Simulation summary

Co3IrPt2Ti2 (space group C2/m, no. 12) by r2SCAN meta-GGA (remark: doubtful) → density 13.15 g/cm³, mean distance to the nearest neighbour 2.659 Å, lattice constant a 9.186 Å, lattice constant b 5.360 Å, lattice constant c 5.330 Å, β of the conventional cell 124.6 °